GeO [Imm2, orthorhombic], at a pressure of 4 GPa; r2SCAN+rVV10; min. optical phonon freq. at Γ (imag. as negative): 133.3 cm⁻¹
Sr3GaO2 [Pnma, orthorhombic]; DFT (r2SCAN); ρ: 4.37 g/cm³; decomposition energy ΔE_d (compound minus competing phases): 204 meV per atom; cohesion energy: 4.26 eV/atom; total DOS at the Fermi energy: 0.12 per eV per atom
Hf4BN3 (110) [Pm-3m, cubic], terminated by half a layer of Hf2N2, with Hf2BN beneath; DFT (r2SCAN); surface relaxation Δz of the outer Hf atoms (relative to the slab center, outward positive): -0.19 Å; surface relaxation Δz of the outer N atoms (relative to the slab center, outward positive): -0.17 Å
Nb4Co2N [Fd-3m, cubic]; DFT (r2SCAN); ω_p: 1.53 eV; Fermi velocity v_F (rms): 1.51 ×10⁵ m/s; resistivity–mean free path product (ρλ): 35.9 ×10⁻¹⁶ Ω m²; charge-current spin polarization P_j: -72 %